Mg2ZnSi2 (#2) by r2SCAN -> elastic constant (C45) -7.2 GPa, elastic constant (C46) 4.5 GPa, elastic constant (C56) -11.9 GPa
PdAuGe2 (#11) by r2SCAN -> formation energy -0.1 eV per atom